DFT results

Task: estimate the WC result for tetragonal Mn$_{2}$FeZn (P4/mmm, No. 123) (remark: doubtful: it includes the strain energy of another functional's geometry).
Answer: E$_{f}$ 0.1 eV/atom